DFT (r2SCAN) run on tetragonal CrMn₆GaN₂ (P4/mmm) finished: occupation n_4p per Ga atom = 2.9, normalized first moment of the occupied Ga 4p projected density of states about E_F = -3.22 eV, occupation n_2p per N atom = 4.4, normalized first moment of the occupied N 2p projected density of states about E_F = -6.33 eV
WC run on SrHOF (P63mc), +4.5% shear strain between [1-100] and [11-20] (remark: doubtful) finished: harmonic average of the effective mass of holes over crystal directions = 4.436 m0
DFT (r2SCAN) run on alpha-Na₂UO₄ finished: vibrational Helmholtz free energy at 50 K = 55 meV atom⁻¹, vibrational Helmholtz free energy at 100 K = 52 meV atom⁻¹, vibrational Helmholtz free energy at 200 K = 41 meV atom⁻¹, vibrational Helmholtz free energy at 298 K = 20 meV atom⁻¹, vibrational Helmholtz free energy at 600 K = -80 meV atom⁻¹, vibrational Helmholtz free energy at 1000 K = -270 meV atom⁻¹
r2SCAN+rVV10 run on monoclinic Ba₆IrIn (C2/m) finished: calculated E_g = 0.00 eV
DFT (r2SCAN) run on triclinic Li₄WO₅ (P-1) finished: E_coh (SOC) = 5.20 eV per atom
DFT-LDA run on tetragonal HfTiMoZn (P4mm) finished: formation energy from the elements = -0.21 eV per atom
HSEsol run on cubic PdGa (Pm-3m) finished: calculated E_g = 0.00 eV
r2SCAN+rVV10 run on monoclinic Na₃Bi₂NpTe₆ (C2/m) finished: bismuth electric field gradient (V_zz) = -3.88 ×10²¹ V/m², Bi quadrupolar asymmetry parameter η_Q = 0.09, abs(C_Q) for Bi = 39.6 MHz, highest Bi NQR frequency = 6.59 MHz